With DFT-r2SCAN, we obtain for wollastonite (CaSiO3) [P-1] a vibrational contribution to the free energy at 50 K of 85 meV/atom, a vibrational contribution to the free energy at 100 K of 84 meV/atom, a vibrational contribution to the free energy at 200 K of 77 meV/atom, a vibrational contribution to the free energy at 298 K of 63 meV/atom, a vibrational contribution to the free energy at 600 K of -11 meV/atom and a vibrational contribution to the free energy at 1000 K of -162 meV/atom.
Calculations on Ag2AlAuF6 [No. 12] with DFT-r2SCAN yield a vibrational contribution to the free energy at 50 K of 47 meV/atom, a vibrational contribution to the free energy at 100 K of 43 meV/atom, a vibrational contribution to the free energy at 200 K of 26 meV/atom, a vibrational contribution to the free energy at 298 K of 1 meV/atom, a vibrational contribution to the free energy at 600 K of -118 meV/atom and a vibrational contribution to the free energy at 1000 K of -333 meV/atom.
Calculations on lithium hexafluoroarsenate (LiAsF6) [No. 148] with DFT-r2SCAN yield a vibrational contribution to the free energy at 50 K of 65 meV/atom, a vibrational contribution to the free energy at 100 K of 63 meV/atom, a vibrational contribution to the free energy at 200 K of 52 meV/atom, a vibrational contribution to the free energy at 298 K of 34 meV/atom, a vibrational contribution to the free energy at 600 K of -57 meV/atom and a vibrational contribution to the free energy at 1000 K of -233 meV/atom.
With DFT-r2SCAN, we obtain for Ga2GeMgN4 [No. 121] a vibrational contribution to the free energy at 50 K of 81 meV/atom, a vibrational contribution to the free energy at 100 K of 80 meV/atom, a vibrational contribution to the free energy at 200 K of 74 meV/atom, a vibrational contribution to the free energy at 298 K of 62 meV/atom, a vibrational contribution to the free energy at 600 K of -9 meV/atom and a vibrational contribution to the free energy at 1000 K of -156 meV/atom.
Calculations on Mg3Sn [P63/mmc] with DFT-r2SCAN yield a vibrational contribution to the free energy at 50 K of 28 meV/atom, a vibrational contribution to the free energy at 100 K of 24 meV/atom, a vibrational contribution to the free energy at 200 K of 4 meV/atom, a vibrational contribution to the free energy at 298 K of -28 meV/atom, a vibrational contribution to the free energy at 600 K of -167 meV/atom and a vibrational contribution to the free energy at 1000 K of -412 meV/atom.
Calculations on CdNa6O4 [No. 137] with DFT-r2SCAN yield a vibrational contribution to the free energy at 50 K of 46 meV/atom, a vibrational contribution to the free energy at 100 K of 44 meV/atom, a vibrational contribution to the free energy at 200 K of 32 meV/atom, a vibrational contribution to the free energy at 298 K of 10 meV/atom, a vibrational contribution to the free energy at 600 K of -96 meV/atom and a vibrational contribution to the free energy at 1000 K of -294 meV/atom.
Calculations on zinc-blende CdSe [F-43m] with r2SCAN+rVV10 yield a vibrational contribution to the free energy at 50 K of 21 meV/atom, a vibrational contribution to the free energy at 100 K of 14 meV/atom, a vibrational contribution to the free energy at 200 K of -14 meV/atom, a vibrational contribution to the free energy at 298 K of -53 meV/atom, a vibrational contribution to the free energy at 600 K of -218 meV/atom and a vibrational contribution to the free energy at 1000 K of -496 meV/atom.
With DFT-r2SCAN, we obtain for LuCuO2 [R-3m] a vibrational contribution to the free energy at 50 K of 55 meV/atom, a vibrational contribution to the free energy at 100 K of 51 meV/atom, a vibrational contribution to the free energy at 200 K of 37 meV/atom, a vibrational contribution to the free energy at 298 K of 14 meV/atom, a vibrational contribution to the free energy at 600 K of -94 meV/atom and a vibrational contribution to the free energy at 1000 K of -294 meV/atom.
Calculations on F6K2NaRu [No. 14] with DFT-r2SCAN yield a vibrational contribution to the free energy at 50 K of 43 meV/atom, a vibrational contribution to the free energy at 100 K of 39 meV/atom, a vibrational contribution to the free energy at 200 K of 23 meV/atom, a vibrational contribution to the free energy at 298 K of -3 meV/atom, a vibrational contribution to the free energy at 600 K of -123 meV/atom and a vibrational contribution to the free energy at 1000 K of -341 meV/atom.
With DFT-r2SCAN, we obtain for AsHO5Zn2 [No. 2] a vibrational contribution to the free energy at 50 K of 97 meV/atom, a vibrational contribution to the free energy at 100 K of 95 meV/atom, a vibrational contribution to the free energy at 200 K of 86 meV/atom, a vibrational contribution to the free energy at 298 K of 70 meV/atom, a vibrational contribution to the free energy at 600 K of -13 meV/atom and a vibrational contribution to the free energy at 1000 K of -173 meV/atom.
With r2SCAN+rVV10, we obtain for AcClHI [No. 160] a vibrational contribution to the free energy at 50 K of 56 meV/atom, a vibrational contribution to the free energy at 100 K of 51 meV/atom, a vibrational contribution to the free energy at 200 K of 29 meV/atom, a vibrational contribution to the free energy at 298 K of -2 meV/atom, a vibrational contribution to the free energy at 600 K of -133 meV/atom and a vibrational contribution to the free energy at 1000 K of -362 meV/atom.
With r2SCAN+rVV10, we obtain for Y2Cl3 [C2/m] a vibrational contribution to the free energy at 50 K of 31 meV/atom, a vibrational contribution to the free energy at 100 K of 27 meV/atom, a vibrational contribution to the free energy at 200 K of 9 meV/atom, a vibrational contribution to the free energy at 298 K of -20 meV/atom, a vibrational contribution to the free energy at 600 K of -153 meV/atom and a vibrational contribution to the free energy at 1000 K of -388 meV/atom.